Compound & Symmetry & Case & Theory & ΔE_mix [meV per atom] & Regular solution parameter Ω [eV per shared site] & Density ρ [g/cm3] & Volume in excess of the Vegard's law prediction [%] \\
\hline
Zn₀.₇₅Mg₀.₂₅GeO₃ & No. 148 & statistically disordered mixed crystal & r²SCAN & -0.8 & -0.021 & 5.94 & 0.0 \\
Ta₀.₅Sc₀.₅B₂ & No. 191 & statistically disordered mixed crystal & r²SCAN & -148.9 & -1.787 & 7.94 & -2.1 \\
AgIn₀.₃₆₇Al₀.₆₃₃O₂ & No. 166 & statistically disordered mixed crystal & r²SCAN & 43.4 & 0.748 & 6.72 & -0.1 \\
Pb0.364Mg0.636S & Fm-3m & random alloy & r2SCAN+rVV10 & 90.0 & 0.778 & 4.88 & 2.6 \\
V0.25Mo0.75P4 & C2/c & random alloy & r²SCAN & 1.0 & 0.027 & 4.26 & -0.5 \\